According to PET-MAD-S 1.6 (machine-learned potential), Hf2Ti2CN3 in Pmmm has a volume of the unit cell of 86.90 Å³, a number of formula units Z of 1 and a volume per atom of 10.86 Å³.